* MgNiPtIn (F-43m, No. 216): DFT-r2SCAN energy above hull 98 meV/atom, cohesive energy 4.08 eV/atom, states at Fermi level 0.48 per eV per atom, unenhanced Sommerfeld coefficient 4.56 mJ/(mol K²), density 10.44 g/cm³, formation energy with spin-orbit coupling -0.452 eV/atom